formula & space group & functional & remark & result \\
\hline
Bi$_{4}$MgO$_{8}$ & P-1 & r²SCAN + SOC & The undoped crystal's own electrons and holes change the coefficient by 10 μV/K or more up to 10¹⁹ per cm³ at 900 K, and the second set's often at heavier doping and lower temperature too. Those values hang on the gap, and on giving electrons and holes the same relaxation time. r2SCAN usually makes a gap too narrow. HSE06 gives these bands a gap of 1.68 eV & electrical conductivity per relaxation time σ/τ of the undoped material at 600 K 0.00031 ×10¹⁸ per Ω m s; electrical conductivity per relaxation time σ/τ of the undoped material at 900 K 0.018 ×10¹⁸ per Ω m s \\
PbZrO4 & I41md & r²SCAN + SOC & - & σ$_{aa}$/τ at zero doping and T = 900 K 0.0016 ×10¹⁸ per Ω m s; undoped electrical conductivity over relaxation time along the c axis at 900 K 0.0019 ×10¹⁸ per Ω m s \\
Ag2BO2F & Cmcm & r²SCAN + SOC & - & σ$_{aa}$/τ at zero doping and T = 900 K 0.00088 ×10¹⁸ per Ω m s; σ$_{b}$/τ (undoped, 900 K) 0.00095 ×10¹⁸ per Ω m s; undoped electrical conductivity over relaxation time along the c axis at 900 K 0.00050 ×10¹⁸ per Ω m s \\
SrCa2SbN & P4/mmm & r²SCAN + SOC & The undoped crystal's own electrons and holes change the coefficient by 10 μV/K or more up to 10¹⁸ per cm³ at 600 K and up to 10¹⁹ at 900 K, and the second set's often at heavier doping and lower temperature too. Those values hang on the gap, and on giving electrons and holes the same relaxation time. r2SCAN usually makes a gap too narrow. HSE06 gives these bands a gap of 0.87 eV & σ$_{aa}$/τ at zero doping and T = 300 K 3.5e-05 ×10¹⁸ per Ω m s; σ$_{aa}$/τ at zero doping and T = 600 K 0.017 ×10¹⁸ per Ω m s; σ$_{aa}$/τ at zero doping and T = 900 K 0.18 ×10¹⁸ per Ω m s; undoped electrical conductivity over relaxation time along the c axis at 300 K 8.7e-05 ×10¹⁸ per Ω m s; undoped electrical conductivity over relaxation time along the c axis at 600 K 0.034 ×10¹⁸ per Ω m s; undoped electrical conductivity over relaxation time along the c axis at 900 K 0.32 ×10¹⁸ per Ω m s \\
AsSe$_{2}$ & C2 & HSE06 + SOC & - & electrical conductivity per relaxation time σ/τ of the undoped material at 900 K 0.00029 ×10¹⁸ per Ω m s \\
AsTeS$_{2}$ & P1 & r²SCAN + SOC & The undoped crystal's own electrons and holes change the coefficient by 10 μV/K or more up to 10¹⁸ per cm³ at 900 K, and the second set's often at heavier doping and lower temperature too. Those values hang on the gap, and on giving electrons and holes the same relaxation time. r2SCAN usually makes a gap too narrow. HSE06 gives these bands a gap of 1.45 eV & intrinsic σ/τ along the most conductive axis at 600 K 0.0011 ×10¹⁸ per Ω m s; intrinsic σ/τ along the most conductive axis at 900 K 0.057 ×10¹⁸ per Ω m s; undoped electrical conductivity over relaxation time along the second principal axis at 600 K 0.00014 ×10¹⁸ per Ω m s; undoped electrical conductivity over relaxation time along the second principal axis at 900 K 0.0061 ×10¹⁸ per Ω m s; relaxation-time-normalized conductivity at 600 K (undoped, third-highest principal value) 5.8e-05 ×10¹⁸ per Ω m s; relaxation-time-normalized conductivity at 900 K (undoped, third-highest principal value) 0.0027 ×10¹⁸ per Ω m s \\
delafossite AgRhO$_{2}$ & - & r²SCAN + SOC & The undoped crystal's own electrons and holes change the coefficient by 10 μV/K or more up to 10¹⁸ per cm³ at 600 K and up to 10¹⁹ at 900 K, and the second set's often at heavier doping and lower temperature too. Those values, of which some even have their sign reversed, hang on the gap, and on giving electrons and holes the same relaxation time. r2SCAN usually makes a gap too narrow. HSE06 gives these bands a gap of 2.12 eV & σ$_{aa}$/τ at zero doping and T = 600 K 0.0078 ×10¹⁸ per Ω m s; σ$_{aa}$/τ at zero doping and T = 900 K 0.22 ×10¹⁸ per Ω m s; undoped electrical conductivity over relaxation time along the c axis at 600 K 0.0086 ×10¹⁸ per Ω m s; undoped electrical conductivity over relaxation time along the c axis at 900 K 0.24 ×10¹⁸ per Ω m s \\
Cd$_{2}$OTe & I-42d & r²SCAN + SOC & The undoped crystal's own electrons and holes change the coefficient by 10 μV/K or more up to 10²⁰ per cm³ at 300 K, up to 10²⁰ at 600 K and up to 10²¹ at 900 K, and the second set's often at heavier doping and lower temperature too. Those values, of which some even have their sign reversed, hang on the gap, and on giving electrons and holes the same relaxation time. r2SCAN usually makes a gap too narrow. HSE06 gives these bands a gap of 0.41 eV & electrical conductivity per relaxation time σ/τ of the undoped material at 300 K 0.78 ×10¹⁸ per Ω m s; electrical conductivity per relaxation time σ/τ of the undoped material at 600 K 2.4 ×10¹⁸ per Ω m s; electrical conductivity per relaxation time σ/τ of the undoped material at 900 K 4.4 ×10¹⁸ per Ω m s \\